| Crystal | Symmetry | Theory | Remark | Result |
|---|---|---|---|---|
| GeV4O7 | P63 | r2SCAN meta-GGA | another spin order may be lower | magnetic moment 9.40 μB per formula unit |
| CoCu4Ni3V4 | P-1 | r2SCAN meta-GGA | - | total spin moment 0.00 μB per formula unit |
| Fe2MnPd | Pmma | r2SCAN meta-GGA | - | magnetic moment per formula unit 10.06 μB |
| CsK2Na3Mo6O12 | P-3m1 | r2SCAN+U | - | magnetic moment per formula unit 0.00 μB |
| MnCoF6 | R-3 | GGA-PBEsol | not the ground state | magnetic moment per formula unit 6.0 μB |
| Ag2BiO3 | Pnn2 | r2SCAN+rVV10 | - | total spin moment 0.00 μB per formula unit |
| γ-titanium monoaluminide | P4/mmm | vdW-DF3-opt2 | - | net magnetic moment 0.00 μB/formula unit |
| NNiTi2 | Cmcm | r2SCAN meta-GGA | - | total spin moment 0.00 μB/formula unit |
| Sr6PtTi5O18 | C2/m | r2SCAN meta-GGA | - | net moment 0.00 μB per formula unit |
| Mo5S12 | P622 | rev-vdW-DF2 | - | total spin moment 0.00 μB per formula unit |
| CsIO2F2 | Pca21 | HSEsol | - | net moment 0.00 μB per formula unit |
| Co4FeIr | Pmmm | DFT-LDA | not the ground state | net magnetic moment per formula unit 6.61 μB |
| perovskite NaO3Os | - | revPBE+D3 | in its own antiferromagnetic order | net magnetic moment per formula unit 0.00 μB |
| Co4Ir2MoW | Amm2 | MGGAC | another spin order may be lower | magnetic moment per formula unit 3.94 μB |
| L21 MnNi2Sn | - | GGA-PBE | - | magnetic moment 4.05 μB/formula unit |
| Br6ErTl3 | C2 | r2SCAN+rVV10 | 4f moments left out | total spin moment 0.00 μB/formula unit |
| AgNbO3 (silver niobium oxide) | C2/m | r2SCAN meta-GGA | - | net moment per formula unit 0.00 μB |
| Be6O8Si | Cmc2_1 | r2SCAN meta-GGA | - | total spin moment per formula unit 0.00 μB |
| Mn2Ti | P6_3/mmc | HSE06+D3 | in its own antiferromagnetic order | total spin moment 0.00 μB per formula unit |
| Ba2FeTaO6 (barium iron tantalate) | Fm-3m | r2SCAN+U | - | magnetic moment per formula unit 0.00 μB |
| SeSn2Te | P2_1/c | r2SCAN+rVV10 | - | total spin moment 0.00 μB per formula unit |
| Sr7Pb2B2N4 | P4/nmm | r2SCAN+rVV10 | - | total spin moment 0.00 μB per formula unit |
| Ce2O4SeSi | Pbcm | r2SCAN+U | - | magnetic moment per formula unit 2.0 μB |
| BBaFO3Zn | P-6 | r2SCAN meta-GGA | - | total spin moment 0.00 μB/formula unit |